r2SCAN meta-GGA predicts that LaMnNi4 (P-6m2) has a unit-cell volume of 88.32 Å³, a number of atoms in the cell of 6 and a volume per atom of 14.72 Å³.
r2SCAN meta-GGA gives Zr4Te8F (P3m1) a cell volume (13 atoms) of 398.6 Å³ and a volume per atom of 30.66 Å³.
HSE06 hybrid DFT predicts that AuGaO2 (R-3m) has a cell volume (hexagonal axes) of 144.4 Å³ and a number of atoms in the cell of 12.
optB88-vdW predicts that 1T-niobium diselenide has a volume of the conventional unit cell (Z = 1) of 66.68 Å³ and a volume per atom of 22.23 Å³.
OFR2 gives WBO4 (I-4) a volume of the conventional unit cell of 185.8 Å³ and a number of atoms in the cell of 12.
r2SCAN meta-GGA predicts that Ba13Bi11O36 (P-1) has a conventional cell volume (60 atoms) of 1004 Å³ and a volume per atom of 16.73 Å³.
r2SCAN meta-GGA gives Nb7Ru6B8 (P6/m) a volume of the conventional unit cell (21 atoms) of 245.5 Å³.
r2SCAN meta-GGA predicts that Au8Al3 (R-3c) has a unit cell volume (hexagonal axes) of 2212 Å³ and a number of formula units Z of 12.
PBE0 predicts that Ba3BP3O12 (Ibca) has a volume of the conventional unit cell (Z = 8) of 2282 Å³ and a volume per atom of 15.01 Å³.
DFT (PBEsol) gives SrCe2Au6Ge6 (Fmmm) a unit-cell volume (Z = 4) of 1216 Å³ and a volume per atom of 20.26 Å³.
r2SCAN+rVV10 gives LiPdTe (P4/nmm) a cell volume of 114.6 Å³ and a number of formula units Z of 2.
optB88-vdW predicts that KInP2S7 (C2) has a volume of the conventional unit cell of 542.9 Å³ and a number of formula units Z of 2.
HSEsol gives Co3AuSn6 (R-3m) a cell volume V (hexagonal axes, Z = 3) of 555.9 Å³ and a volume per atom of 18.53 Å³.
LDA+U predicts that Li3AuO3 (P42/mnm) has a unit cell volume of 285.9 Å³, a number of formula units Z of 4 and a volume per atom of 10.21 Å³.
DFT (PBEsol) predicts that TiZn2Si (P4/mmm) has a conventional cell volume of 55.25 Å³ and a number of atoms in the cell of 4.
r2SCAN meta-GGA gives Na5AgSb2S6 (Pm) a cell volume V (Z = 1) of 347.2 Å³.
DFT (PBE) gives Hg3Zn5Te8 (P3m1) a unit cell volume of 514.7 Å³, a number of formula units Z of 1 and a volume per atom of 32.17 Å³.
r2SCAN meta-GGA gives LiLuTi2O6 (R3) a unit cell volume (hexagonal axes, 30 atoms) of 333.3 Å³.
DFT (PBE) gives cubic CsPbF3 (Pm-3m) a volume of the conventional unit cell (5 atoms) of 117.4 Å³.
BEEF-vdW predicts that BaScHg2Al2 (P-3m1) has a unit-cell volume of 155.7 Å³ and a number of formula units Z of 1.
PET-OMAD-S (machine-learned potential) predicts that Mo2N (I41/amd) has a conventional cell volume (Z = 4) of 141.2 Å³.
r2SCAN meta-GGA predicts that LaNbO3 (Pbca) has a cell volume (40 atoms) of 567.2 Å³.
DFT (PBEsol) gives TaNb2Mo7W (Cm) a volume of the unit cell (Z = 2) of 349.6 Å³.
DFT (PBEsol) gives SnPbSi2CGe3 (Pm) a conventional cell volume of 176.2 Å³, a number of atoms in the cell of 8 and a volume per atom of 22.03 Å³.
HSE12s predicts that AuZn (P-6m2) has a volume of the conventional unit cell of 37.71 Å³, a number of formula units Z of 1 and a volume per atom of 18.86 Å³.
PET-OMAD-S (machine-learned potential) predicts that K2TaNbO6 (R3m) has a unit-cell volume (hexagonal axes) of 381.4 Å³ and a number of atoms in the cell of 30.
r2SCAN meta-GGA gives Zn4Hg2Se4TeS (Cm) a unit cell volume of 604.8 Å³, a number of formula units Z of 2 and a volume per atom of 25.20 Å³.
r2SCAN meta-GGA predicts that MgTaN2 (P4/mmm) has a conventional cell volume (4 atoms) of 40.56 Å³.
r2SCAN meta-GGA gives Sc6Ni18Si11 (Immm) a unit cell volume of 1725 Å³, a number of formula units Z of 4 and a volume per atom of 12.32 Å³.
r2SCAN meta-GGA gives CaCoNi2Ga4 (R-3m) a unit cell volume (hexagonal axes) of 374.2 Å³ and a number of formula units Z of 3.
r2SCAN meta-GGA gives BaLa3O2 (R-3m) a unit cell volume (hexagonal axes, Z = 3) of 475.6 Å³ and a volume per atom of 26.42 Å³.
r2SCAN+D3(BJ) predicts that ScAgP2Se6 (P-31c) has a volume of the conventional unit cell of 483.2 Å³ and a number of atoms in the cell of 20.